First-principles data

RhSn2 (Fddd) by GGA-PBEsol → conventional cell volume 945.6 Å³, number of formula units Z 16, volume per atom 19.70 Å³
rhombohedral CaS2O6 (No. 146) by r²SCAN+rVV10 → volume of the conventional unit cell (hexagonal axes) 447.4 Å³, number of formula units Z 3, volume per atom 16.57 Å³
rutile VO2 by GGA-PBE → volume of the conventional unit cell 59.72 Å³, number of atoms in the cell 6, volume per atom 9.954 Å³
monoclinic Zr6Al2CO (No. 12) by LDA → unit cell volume (20 atoms) 336.3 Å³, volume per atom 16.82 Å³
monoclinic AgGaSO (No. 5) by GGA-PBEsol (remark: doubtful: a label or description may not fit the structure that was computed) → unit-cell volume 267.5 Å³, number of atoms in the cell 16
orthorhombic Sc4BiTe3 (No. 25) by r²SCAN → cell volume 210.2 Å³, number of atoms in the cell 8, volume per atom 26.28 Å³
orthorhombic GeSe2 (No. 21) by SCAN+rVV10 → volume of the conventional unit cell 156.8 Å³, number of atoms in the cell 6
TiHf2NbC2 (Pm) by HISS → conventional cell volume 89.35 Å³, number of formula units Z 1
CGa4Cl6O (R3m) by r²SCAN+rVV10 → cell volume (hexagonal axes) 892.3 Å³, number of formula units Z 3
hexagonal Gd3Al3B2Si (No. 194) by PBE+U → volume of the conventional unit cell (Z = 2) 334.4 Å³
tetragonal Hf2CrCN2 (No. 139) by MACE-MPA-0 (machine-learned potential) (remark: not the ground state) → cell volume 129.1 Å³, number of atoms in the cell 12
trigonal MgHgAsBr (No. 156) by GGA-PBE → unit-cell volume 127.2 Å³, number of formula units Z 1, volume per atom 31.79 Å³